Calculated properties

AlInSb2 (space group R3m)
functional: DFT (LDA)
volume of the conventional unit cell (hexagonal axes): 367.7 Å³
number of formula units Z: 3